Computed values

- ScTi₂Nb₃Mo₃Ga₃ [Cmm2, No. 35]: MS-PBEl unit cell volume 397.1 Å³, number of atoms in the cell 24
- cobalt difluoride [P4₂/mnm, No. 136]: vdW-DF2 cell volume (6 atoms) 75.00 Å³
- lanthanum indium sulfide (La₃InS₆) [R3̄, No. 148]: r2SCAN+rVV10 volume of the conventional unit cell (hexagonal axes) 1672 Å³, number of formula units Z 6
- titanium osmium boride (TiOsB) [P6̄2m, No. 189]: r2SCAN volume of the unit cell 104.7 Å³, number of atoms in the cell 9, volume per atom 11.63 Å³
- Zr₂TiGeO₈ [Imm2, No. 44]: HSE06 volume of the conventional unit cell (24 atoms) 270.8 Å³
- MoSeTe [P3̄m1, No. 164]: PBE+D3(BJ) volume of the unit cell (Z = 2) 131.4 Å³, volume per atom 21.90 Å³
- magnesium cadmium zinc oxide (MgCd₂ZnO₄) [R3m, No. 160]: HSE06 unit-cell volume (hexagonal axes) 336.4 Å³, number of formula units Z 3
- vanadium(III) oxide chloride [I4/m, No. 87]: r2SCAN+U cell volume (Z = 8) 384.5 Å³, volume per atom 16.02 Å³
- tantalum vanadium niobium sulfide (TaVNb₂S₁₀) [Cm, No. 8]: PBEsol volume of the conventional unit cell 645.8 Å³, number of atoms in the cell 28, volume per atom 23.07 Å³
- hexagonal close-packed titanium: PBEsol unit-cell volume 33.36 Å³, number of atoms in the cell 2
- gallium aluminum selenide (GaAlSe₃) [R32, No. 155]: MACE-MPA-0 (machine-learned potential) unit cell volume (hexagonal axes) 646.4 Å³, number of atoms in the cell 30
- Pb₂TeSe [Pmmm, No. 47]: PET-OMat-S (machine-learned potential) cell volume V 392.5 Å³, number of formula units Z 3
- CaAl₂SiO₆ [Cc, No. 9]: PBEsol cell volume (40 atoms) 422.3 Å³
- Sc2BC2 [I4/mmm]: PET-OMAD-S (machine-learned potential) volume of the conventional unit cell (Z = 2) 115.2 Å³
- Ta-Mo-Cr compound TaMo₆Cr [Cmmm, No. 65]: PBEsol cell volume (Z = 2) 242.1 Å³
- 4H-SiC [P63mc]: PET-OMAD-S (machine-learned potential) volume of the conventional unit cell (Z = 4) 82.81 Å³
- Na3Si17 [Fd-3m]: r2SCAN cell volume (Z = 8) 3187 Å³, volume per atom 19.92 Å³
- Y-Zr-Nb-Sn compound Y₆Zr₃NbSn₆ [P312, No. 149]: r2SCAN cell volume 406.1 Å³, number of atoms in the cell 16
- tantalum niobium phosphide (TaNbP₄) [P1, No. 1]: SevenNet-0 (machine-learned potential) unit cell volume 97.20 Å³, number of formula units Z 1
- manganese iron silver germanide (MnFeAgGe) [F4̄3m, No. 216]: AM05 unit-cell volume (16 atoms) 216.8 Å³, volume per atom 13.55 Å³
- Mo2WB6 [R-3m]: rSCAN volume of the conventional unit cell (hexagonal axes, 27 atoms) 236.5 Å³
- CaZn₄S₄Se [R3m, No. 160]: PET-OMAD-S+D3(BJ) (machine-learned potential) unit cell volume (hexagonal axes) 630.4 Å³, number of formula units Z 3
- Ta-Ni-Al compound Ta₄NiAl [I422, No. 97]: HSE06 conventional cell volume (12 atoms) 195.1 Å³
- CuScAsCl [R3m, No. 160]: PBE+D3(BJ) unit cell volume (hexagonal axes) 265.3 Å³, number of formula units Z 3
- PbZn₁₁Te₈Se₄ [P1, No. 1]: r2SCAN+rVV10 unit cell volume 651.1 Å³, number of atoms in the cell 24, volume per atom 27.13 Å³
- Hf₄C₃N [Pm3̄m, No. 221]: PBE unit cell volume 98.93 Å³, number of atoms in the cell 8, volume per atom 12.37 Å³
- C₁₀H₁₄Cl₂MnN₂O₂ [P1̄, No. 2]: r2SCAN+rVV10 unit cell volume 308.8 Å³, number of atoms in the cell 31, volume per atom 9.960 Å³
- TeCl6 [R-3]: r2SCAN+D4 unit-cell volume (hexagonal axes) 586.9 Å³, number of atoms in the cell 21
- indium gallium selenide (InGaSe₂) [P2₁/m, No. 11]: HSE06 cell volume V 257.1 Å³, number of formula units Z 2, volume per atom 32.14 Å³
- BaSrLaBiO₆ [Cm, No. 8]: HSE06 volume of the conventional unit cell (20 atoms) 328.1 Å³
- BiVN2F2 [Cmmm]: MACE-MPA-0 (machine-learned potential) cell volume 174.7 Å³, number of formula units Z 2
- In₄Al₂P₅Sb [Pm, No. 6]: PBEsol unit cell volume (12 atoms) 298.9 Å³